DFT results

| Compound | Space group | Theory | Result |
|---|---|---|---|
| orthorhombic V2BC | Amm2 | PET-MAD-S 1.6 (machine-learned potential) | volume of the conventional unit cell (8 atoms) 68.06 Å³ |
| tetragonal Ba2Pd4BiAs3 | I4mm | GGA-PBEsol | unit cell volume (20 atoms) 455.7 Å³ |
| monoclinic Y4Co4Ga | C2/m | GGA-PBEsol | unit cell volume 329.3 Å³; number of atoms in the cell 18 |
| rhombohedral MgPt3O8 | R-3m | HSE06+D3(BJ) | volume of the conventional unit cell (hexagonal axes, 36 atoms) 410.2 Å³; volume per atom 11.39 Å³ |
| monoclinic Hf3N2 | C2/m | HSE06+D3(BJ) | conventional cell volume 134.7 Å³; number of formula units Z 2; volume per atom 13.46 Å³ |
| hexagonal TiIrGe | P-6m2 | GGA-PBEsol | unit-cell volume (Z = 1) 44.20 Å³; volume per atom 14.73 Å³ |
| rhombohedral Ti3Nb2N5 | R-3m | r²SCAN | volume of the unit cell (hexagonal axes, 30 atoms) 300.4 Å³ |
| Zn2PI | R3m | SevenNet-l3i5 (machine-learned potential) | cell volume (hexagonal axes, Z = 3) 316.6 Å³ |
| Ba2TaO4 | I4/mmm | r²SCAN | cell volume V 224.1 Å³; number of atoms in the cell 14 |
| monoclinic ordered Pb2ZnS1.5Se1.5 | C2/m | HSE06 | conventional cell volume 639.9 Å³; number of atoms in the cell 24; volume per atom 26.66 Å³ |
| rutile-type CrO2 | - | GGA-PBEsol | unit cell volume 55.81 Å³; number of atoms in the cell 6 |
| NiRuTaO6 | Pmmm | r²SCAN+U | cell volume (Z = 4) 392.4 Å³ |